crystal, symmetry, method, result
In₂ZnSe₄, No. 111, r2SCAN, powder d_eff 34.5 pm/V; largest second-harmonic generation d coefficient for all-parallel polarisations 47.2 pm/V; Miller coefficient 0.168 pm/V
Lu₂Si₂O₇, No. 96, r2SCAN, powder d_eff 0.00 pm/V; largest second-harmonic generation d coefficient for all-parallel polarisations 0.00 pm/V